DFT results

monoclinic C9Fe4La7 (C2/m); r2SCAN; plasma frequency ωp: 1.32 eV; rms Fermi velocity ⟨v_F²⟩^(1/2): 2.24 ×10⁵ m/s; ρ·λ: 68.1 ×10⁻¹⁶ Ω m²; lowest Drude plasma frequency: 0.83 eV; ωp,max: 1.72 eV; product of resistivity and electron mean free path along the most favourable axis: 47.1 ×10⁻¹⁶ Ω m²
tetragonal Cr3Rh2Ru (P4/mmm); r2SCAN; plasma frequency ωp: 4.80 eV; rms Fermi velocity ⟨v_F²⟩^(1/2): 3.24 ×10⁵ m/s; ρ·λ: 7.76 ×10⁻¹⁶ Ω m²; lowest Drude plasma frequency: 4.44 eV; ωp,max: 4.97 eV; product of resistivity and electron mean free path along the most favourable axis: 7.28 ×10⁻¹⁶ Ω m²
rhombohedral Rh3Sn2Ti2 (R3m); r2SCAN; plasma frequency ωp: 1.34 eV; rms Fermi velocity ⟨v_F²⟩^(1/2): 1.19 ×10⁵ m/s; ρ·λ: 35.8 ×10⁻¹⁶ Ω m²; lowest Drude plasma frequency: 1.28 eV; ωp,max: 1.45 eV; product of resistivity and electron mean free path along the most favourable axis: 29.0 ×10⁻¹⁶ Ω m²
tetragonal GaSnSrZn2 (I4mm); r2SCAN; plasma frequency ωp: 4.84 eV; rms Fermi velocity ⟨v_F²⟩^(1/2): 9.04 ×10⁵ m/s; ρ·λ: 20.1 ×10⁻¹⁶ Ω m²; lowest Drude plasma frequency: 3.66 eV; ωp,max: 5.33 eV; product of resistivity and electron mean free path along the most favourable axis: 17.2 ×10⁻¹⁶ Ω m²
tetragonal Au4Ge3La2Mg (P-4m2); r2SCAN; plasma frequency ωp: 4.02 eV; rms Fermi velocity ⟨v_F²⟩^(1/2): 6.32 ×10⁵ m/s; ρ·λ: 20.5 ×10⁻¹⁶ Ω m²; lowest Drude plasma frequency: 3.71 eV; ωp,max: 4.17 eV; product of resistivity and electron mean free path along the most favourable axis: 18.2 ×10⁻¹⁶ Ω m²
tetragonal AlIn2Zr (P4/mmm); r2SCAN; plasma frequency ωp: 5.68 eV; rms Fermi velocity ⟨v_F²⟩^(1/2): 7.34 ×10⁵ m/s; ρ·λ: 12.6 ×10⁻¹⁶ Ω m²; lowest Drude plasma frequency: 5.23 eV; ωp,max: 5.89 eV; product of resistivity and electron mean free path along the most favourable axis: 12.6 ×10⁻¹⁶ Ω m²
monoclinic BiLa4N2Sb2 (C2/m); r²SCAN+rVV10; plasma frequency ωp: 2.24 eV; rms Fermi velocity ⟨v_F²⟩^(1/2): 5.45 ×10⁵ m/s; ρ·λ: 55.4 ×10⁻¹⁶ Ω m²; lowest Drude plasma frequency: 0.31 eV; ωp,max: 3.76 eV; product of resistivity and electron mean free path along the most favourable axis: 19.9 ×10⁻¹⁶ Ω m²
Y2Co3Al9 (C2/c); r2SCAN; plasma frequency ωp: 2.86 eV; rms Fermi velocity ⟨v_F²⟩^(1/2): 3.38 ×10⁵ m/s; ρ·λ: 21.8 ×10⁻¹⁶ Ω m²; lowest Drude plasma frequency: 2.00 eV; ωp,max: 3.31 eV; product of resistivity and electron mean free path along the most favourable axis: 17.1 ×10⁻¹⁶ Ω m²
orthorhombic Ce3Pb4Sn3 (Cmmm); r2SCAN; plasma frequency ωp: 3.53 eV; rms Fermi velocity ⟨v_F²⟩^(1/2): 4.77 ×10⁵ m/s; ρ·λ: 21.0 ×10⁻¹⁶ Ω m²; lowest Drude plasma frequency: 3.07 eV; ωp,max: 4.03 eV; product of resistivity and electron mean free path along the most favourable axis: 17.3 ×10⁻¹⁶ Ω m²
monoclinic CaP2Pd3 (C2/m); r2SCAN; plasma frequency ωp: 2.57 eV; rms Fermi velocity ⟨v_F²⟩^(1/2): 3.32 ×10⁵ m/s; ρ·λ: 26.3 ×10⁻¹⁶ Ω m²; lowest Drude plasma frequency: 2.00 eV; ωp,max: 3.19 eV; product of resistivity and electron mean free path along the most favourable axis: 18.6 ×10⁻¹⁶ Ω m²
monoclinic Cr3FeZr2 (C2/m); r2SCAN; plasma frequency ωp: 3.11 eV; rms Fermi velocity ⟨v_F²⟩^(1/2): 3.02 ×10⁵ m/s; ρ·λ: 15.9 ×10⁻¹⁶ Ω m²; lowest Drude plasma frequency: 2.83 eV; ωp,max: 3.42 eV; product of resistivity and electron mean free path along the most favourable axis: 13.6 ×10⁻¹⁶ Ω m²
orthorhombic Mn2Rh (Cmcm); r2SCAN; plasma frequency ωp: 3.61 eV; rms Fermi velocity ⟨v_F²⟩^(1/2): 3.90 ×10⁵ m/s; ρ·λ: 15.7 ×10⁻¹⁶ Ω m²; lowest Drude plasma frequency: 2.15 eV; ωp,max: 4.58 eV; product of resistivity and electron mean free path along the most favourable axis: 9.11 ×10⁻¹⁶ Ω m²
LaPtSnSi (P21/m); r2SCAN; plasma frequency ωp: 4.17 eV; rms Fermi velocity ⟨v_F²⟩^(1/2): 6.58 ×10⁵ m/s; ρ·λ: 19.9 ×10⁻¹⁶ Ω m²; lowest Drude plasma frequency: 3.09 eV; ωp,max: 4.64 eV; product of resistivity and electron mean free path along the most favourable axis: 16.0 ×10⁻¹⁶ Ω m²
trigonal Ir2PtRh2 (P-3m1); r2SCAN; plasma frequency ωp: 7.49 eV; rms Fermi velocity ⟨v_F²⟩^(1/2): 4.50 ×10⁵ m/s; ρ·λ: 4.33 ×10⁻¹⁶ Ω m²; lowest Drude plasma frequency: 6.39 eV; ωp,max: 7.98 eV; product of resistivity and electron mean free path along the most favourable axis: 3.98 ×10⁻¹⁶ Ω m²
hexagonal CSnTiZr (P6_3mc); r2SCAN; plasma frequency ωp: 4.65 eV; rms Fermi velocity ⟨v_F²⟩^(1/2): 5.83 ×10⁵ m/s; ρ·λ: 14.2 ×10⁻¹⁶ Ω m²; lowest Drude plasma frequency: 3.22 eV; ωp,max: 5.21 eV; product of resistivity and electron mean free path along the most favourable axis: 11.4 ×10⁻¹⁶ Ω m²
YMgZn2Ga2 (P-3m1); r2SCAN; plasma frequency ωp: 5.32 eV; rms Fermi velocity ⟨v_F²⟩^(1/2): 8.62 ×10⁵ m/s; ρ·λ: 15.4 ×10⁻¹⁶ Ω m²; lowest Drude plasma frequency: 4.95 eV; ωp,max: 6.00 eV; product of resistivity and electron mean free path along the most favourable axis: 12.4 ×10⁻¹⁶ Ω m²